* antifluorite Mg2Ge [Fm-3m]: HSE06 calculated electronic band gap 0.5 eV [experiment: band gap 0.54 eV (antifluorite, 298 K, indirect)]
* RbAlF4(001) surface [P4/mbm], outermost layer a half-occupied layer of Rb, subsurface F, from the bulk band edges: HSE06 CBM depth below vacuum -2.1 eV
* PtSe2Cl2 [C2/m]: r2SCAN+rVV10 Bader volume averaged over Pt sites 16.6 Å^3, Bader volume averaged over Se sites 21.6 Å^3, Bader volume averaged over Cl sites 26.9 Å^3
* monoclinic La2SiO5, V_Si (q = 0), Si-rich growth conditions: r2SCAN change in net magnetic moment 0.0 Bohr magnetons
* CuCrCl3Br [P1]: r2SCAN (remark: not the ground state) atomic volume 26 Å^3/atom
* LaY3S6 [P21/m]: r2SCAN+rVV10 shear modulus 36 GPa, Young's modulus E 94 GPa
* Si [Ia-3], Ge substituting for Si, 1 in 64: HSE06 (remark: doubtful: it includes the strain energy of another functional's geometry) substitution energy 0.2 eV
* YSbO4 [P21/c]: r2SCAN Sb–O nearest-neighbor distance 1.94 Å, Y–O nearest-neighbor distance 2.21 Å
* cubic GeTe [Fm-3m], holes: r2SCAN+SOC (remark: The undoped crystal's own electrons and holes change the coefficient by 10 μV/K or more up to 10¹⁸ per cm³ at 300 K, up to 10¹⁹ at 600 K and up to 10²⁰ at 900 K, and the second set's often at heavier doping and lower temperature too. Those values hang on the gap, and on giving electrons and holes the same relaxation time. r2SCAN can close a real gap. HSE06 gives these bands a gap of 0.29 eV) Seebeck coefficient α for a doping density of 1e+18/cm³ at 600 K 77 uV/K, Seebeck coefficient α for a doping density of 1e+19/cm³ at 600 K 143 uV/K, Seebeck coefficient α for a doping density of 1e+20/cm³ at 600 K 182 uV/K, Seebeck coefficient α for a doping density of 1e+21/cm³ at 600 K 74 uV/K
* AgZn2Ga [R3m]: HSE06 lowest optical phonon frequency at Γ (imaginary shown as negative) 58.94 cm⁻¹
* Ca4Ir8P7 [P21/m]: r2SCAN 44 component of the elastic stiffness tensor in Voigt notation 76.4 GPa, 55 component of the elastic stiffness tensor in Voigt notation 62.5 GPa, 66 component of the elastic stiffness tensor in Voigt notation 61.4 GPa, 15 component of the elastic stiffness tensor in Voigt notation 15.4 GPa, 25 component of the elastic stiffness tensor in Voigt notation -0.5 GPa, 35 component of the elastic stiffness tensor in Voigt notation -2.6 GPa
* Co2PtPd [P4/mmm]: r2SCAN lowest optical phonon frequency at Γ (imaginary shown as negative) 115.5 cm⁻¹
* Ga2AsP (112) [zincblende (110)] with a Si3Ge (112) [diamond structure (110)] overlayer: r2SCAN+rVV10 with HSE06 band edges hole barrier from Si3Ge into Ga2AsP 0.256 eV, electron barrier from Ga2AsP into Si3Ge -0.679 eV
* Ni2VO3(AsO4) [Cc]: r2SCAN+U ρ 4.15 g cm⁻³, signed distance to the hull of all other phases (positive above) 33 meV/atom
* TmCuS2 [Pnma]: r2SCAN Pugh's ratio B/G 2.24, speed of sound (longitudinal) 4.59 km/s, transverse wave speed cT 2.43 km/s, average sound velocity 2.71 km/s, θD 298 K, glass limit of κ_lat 0.71 W/(m K)
* La8MgGa2 [Immm]: r2SCAN atomic volume 32 Å^3/atom
* Rh(111) on CdF2(110) (fluorite structure): r2SCAN+rVV10 with HSE06 band edges Schottky barrier height for electrons 1.09 eV
* C17H14ClFN2O [P-1]: r2SCAN+rVV10 number of 2p electrons per nitrogen atom in filled states 3.3, occupied N 2p band center relative to the valence band maximum -5.10 eV, number of 3p electrons per chlorine atom in filled states 5.1, occupied Cl 3p band center relative to the valence band maximum -3.58 eV, number of 2p electrons per fluorine atom in filled states 5.3, occupied F 2p band center relative to the valence band maximum -6.29 eV
* Au3In [Pmmn], pressure: 3 GPa: PBEsol (remark: without LO-TO splitting) ω_max(Γ) 166 cm⁻¹
* ZnP4 [P41212], Se_P, Wyckoff position 8b at (0.01, 0.9, 0.13), most favourable chemical potential limit for the defect: r2SCAN with HSE06 band edges (remark: further charges may be stable) defect formation energy ΔHD,q (q = +1, EF = EV) 0.31 eV, defect formation energy ΔHD,q (q = 0, EF = EV) 1.49 eV, defect formation energy ΔHD,q (q = -1, EF = EV) 2.54 eV
* CrCdO6I [P312]: HSE06 (remark: not the ground state) calculated electronic band gap 2.7 eV
* Rb3CeU2O9 [P3m1]: r2SCAN+U calculated smallest valence-to-conduction band separation at the same k-point 1.35 eV, bandgap calculated with spin–orbit coupling (SOC) 1.08 eV
* CaMg2Pt [Cmcm]: SevenNet-l3i5 (machine-learned potential) lowest optical phonon frequency at Γ (imaginary shown as negative) 49.66 cm⁻¹
* Ca3Ag2In [Cmmm]: r2SCAN number of 4d electrons per silver atom in filled states 9.9, DOS-weighted average of E − EF over occupied Ag 4d states -4.86 eV, number of 5s electrons per indium atom in filled states 1.6, DOS-weighted average of E − EF over occupied In 5s states -5.14 eV, number of 5p electrons per indium atom in filled states 3.2, DOS-weighted average of E − EF over occupied In 5p states -1.27 eV
* quaternary Heusler VFeCoAl [F-43m]: r2SCAN atomic volume 12 Å^3/atom
* MgCdTe2 [P3m1], mobile holes (h⁺): r2SCAN+SOC Seebeck coefficient α for a doping density of 1e+18/cm³ at 600 K 573 uV/K, Seebeck coefficient α for a doping density of 1e+19/cm³ at 600 K 378 uV/K, Seebeck coefficient α for a doping density of 1e+20/cm³ at 600 K 203 uV/K, Seebeck coefficient α for a doping density of 1e+21/cm³ at 600 K 66 uV/K
* NaAg2TaS4 [I-42m]: r2SCAN+rVV10 atomic volume 24 Å^3/atom
* CuBr (100) with an InP (100) overlayer, lattice match 2: r2SCAN+rVV10 with HSE06 band edges (remark: not checked against measurements) hole barrier from InP into CuBr -0.27 eV, electron barrier from CuBr into InP -1.08 eV
* TiS2 [P63mc], holes: HSE06+SOC maximum power factor per unit relaxation time (PF/τ) for Seebeck magnitudes ≥ 100 μV/K at 300 K 9.6 ×10¹⁰ W/(m K² s)
* Ti(PO4)F [C2/c], CB electrons: r2SCAN+SOC Seebeck coefficient α for a doping density of 1e+18/cm³ at 600 K -774 uV/K, Seebeck coefficient α for a doping density of 1e+19/cm³ at 600 K -576 uV/K, Seebeck coefficient α for a doping density of 1e+20/cm³ at 600 K -378 uV/K, Seebeck coefficient α for a doping density of 1e+21/cm³ at 600 K -187 uV/K
* r-TiAl2: r2SCAN K0 118 GPa
* CsCeMnSe3 [Cmcm]: r2SCAN+rVV10 calculated electronic band gap 0.8 eV